Calculated properties

formula; space group; theory; remark; result
zinc blende aluminum phosphide; -; r2SCAN+rVV10; -; unit cell volume (Z = 4) 163.4 Å³
K2NaNi2F7; I4/mmm, No. 139; PBE+U; -; "unit cell volume 342.2 Å³; number of atoms in the cell 24; volume per atom 14.26 Å³"
CdGa4Sb4Te; R3m; optB88-vdW; -; "unit cell volume (hexagonal axes) 949.9 Å³; number of formula units Z 3; volume per atom 31.66 Å³"
antifluorite Li2Se; Fm-3m; r²SCAN; -; "unit cell volume 214.8 Å³; number of formula units Z 4; volume per atom 17.90 Å³"
MgIn2SnAs4; I-42m; r2SCAN+rVV10; -; "unit cell volume 443.7 Å³; number of formula units Z 2; volume per atom 27.73 Å³"
SrNi3ZnAl; P2/m, No. 10; GGA-PBEsol; -; "unit cell volume 92.28 Å³; number of formula units Z 1"
LaY; P4/mmm; LDA; -; "unit cell volume 62.29 Å³; number of formula units Z 1; volume per atom 31.15 Å³"
Mg3Zn2; Immm, No. 71; HSEsol; -; "unit cell volume 191.9 Å³; number of formula units Z 2"
PdCoNiSn4; P1, No. 1; HSE; -; unit cell volume (Z = 1) 128.8 Å³
Mg2Ru2O8ClF; Cm, No. 8; HSE; doubtful: it relaxed to a cell whose proportions differ from the given one's by over 8%; "unit cell volume (28 atoms) 484.4 Å³; volume per atom 17.30 Å³"
ScCuSb; R3m, No. 160; r²SCAN; -; unit cell volume (hexagonal axes, 18 atoms) 359.5 Å³
Sc2Ni2Te; P-6m2, No. 187; GGA-PBEsol; -; unit cell volume (Z = 1) 93.91 Å³